crystal & space group & case & method & remark & electron effective mass m* [m_0] \\
\hline
CaPb2O2Br2 & C2/m & - & r2SCAN+rVV10 & - & 0.47 \\
C$_4$H$_2$N$_4$S$_4$ & C2/c & at a pressure of 4.5 GPa & DFT-LDA & doubtful & 1.73 \\
Mo2 S6 W1 & P$\bar{6}$m2 & - & r2SCAN+rVV10 & - & 0.72 \\
adamite (Zn$_2$(AsO$_4$)(OH)) & - & - & r2SCAN meta-GGA & - & 0.37 \\
BaLa2O4 & Cmcm & -0.75% uniaxial strain along [100] & vdW-DF2 & - & 0.77 \\
Bi1 I1 O2 Yb1 & P2$_1$/m & - & r2SCAN meta-GGA & - & 1.20 \\
C$_8$H$_{10}$N$_4$NiO$_6$ & P2$_1$/c & - & r2SCAN+rVV10 & - & 39.00 \\
Hf2 S3 Se5 Zr2 & P3m1 & - & rVV10 & - & 0.50 \\
KCaScCl6 & P-31c & - & r2SCAN+rVV10 & - & 33.00 \\
Be1 S2 Zn1 & P$\bar{4}$m2 & - & OFR2 & - & 0.42 \\
P1 Se4 Y1 & P$\bar{1}$ & 2D form, 2 ML & r2SCAN+D3(BJ)-ATM & - & 0.79 \\
Au1 Br7 K2 & I4/mmm & - & r2SCAN+rVV10 & - & 0.32 \\
Ac1 Mn2 O8 Pa1 & I$\bar{4}$ & - & r2SCAN+U & - & 11.00 \\
MnV(PO4)2 & P21/m & - & r2SCAN+U & - & 5.90 \\
Ag$_2$AtF·H$_2$O & P2$_1$ & - & r2SCAN+rVV10 & - & 0.20 \\
C$_{15}$H$_9$BrCrO$_3$ & P$\bar{1}$ & - & r2SCAN+rVV10 & - & 4.30 \\
Au2 Cd1 S4 Sn1 & I$\bar{4}$2m & - & HSE06 hybrid DFT & - & 0.06 \\
Ba3PaPu2O9 & C2/m & - & r2SCAN meta-GGA & - & 30.00 \\
SrAgCdF6 & C2 & - & r2SCAN meta-GGA & - & 18.00 \\
Ca1 Cd3 Cs4 F12 & Im$\bar{3}$m & - & r2SCAN meta-GGA & - & 0.51 \\
RbNaGe2H6 & Pm & - & DFT-LDA & - & 0.40 \\
Ag3 K1 Se4 Ti1 & P$\bar{4}$3m & - & DFT (PBEsol) & - & 0.43 \\
ordered Mo$_{0.25}$W$_{0.75}$Te$_2$ & Imm2 & biaxially strained by +2% in the (010) plane & LAK & - & 0.55 \\
AgAuF4 & C2/c & - & r2SCAN+rVV10 & - & 13.00 \\
La2 Lu2 S4 Se1 Te1 & C2 & - & rev-vdW-DF2 & - & 0.47 \\
Bi6 O20 Sr1 V4 & P$\bar{1}$ & - & r2SCAN meta-GGA & - & 3.30 \\
CaICl & C2/m & - & r2SCAN+rVV10 & - & 1.20 \\
Mo1 O7 Se1 Zn2 & P2$_1$ & - & r2SCAN meta-GGA & - & 4.50 \\
Cr3 O8 Tl1 & P$\bar{3}$ & - & r2SCAN+U & - & 2.80 \\
F1 K2 O3 Sb1 & I4mm & - & HSE06 hybrid DFT & - & 0.44 \\
Np1 O6 Sc2 & P4$_2$/mnm & - & r2SCAN meta-GGA & - & 18.00 \\
Ce1 N2 Ra1 & P6$_3$/mmc & - & r2SCAN meta-GGA & - & 0.68 \\